compound	symmetry	system	method	remark	result
YMgPtZn	F-43m	-	DFT (r2SCAN)	-	spectral position of the reflectivity minimum 470 nm; reflectance at the dip 27 %
InNiRhLi	No. 216	-	r²SCAN+rVV10	-	volume 14 Å3/atom
KCrV2O7	P2/c	(210) surface, ending in O over O and O, from the bulk band edges	r²SCAN+U	-	surface electron affinity 5.1 eV
Ir3ScB3	No. 176	-	DFT (r2SCAN)	-	formation energy -0.6 eV/atom
TiNiSi-type PdYbSb	-	-	DFT (r2SCAN)	-	elastic stiffness constant C44 40.7 GPa; elastic stiffness constant C55 35.0 GPa; elastic stiffness constant C66 30.7 GPa
Zn4Pt4La3	No. 71	-	DFT (r2SCAN)	-	orbital-resolved DOS at E_F for La 5d (eV⁻¹ per La atom) 0.78; orbital-resolved DOS at E_F for La 4f (eV⁻¹ per La atom) 0.10; orbital-resolved DOS at E_F for Pt 5d (eV⁻¹ per Pt atom) 0.14; orbital-resolved DOS at E_F for Zn 3d (eV⁻¹ per Zn atom) 0.008
Cs2MgSnS4	I-4	-	r²SCAN+rVV10	-	computed min. direct gap 3.06 eV; computed E_g^SOC 3.04 eV
Ti3SnS8	No. 12	-	GFN1-xTB (tight binding)	doubtful: it relaxed to a cell whose proportions differ from the given one's by over 8%	lowest optical-branch frequency at the BZ center (negative for an imaginary mode) 14.02 1/cm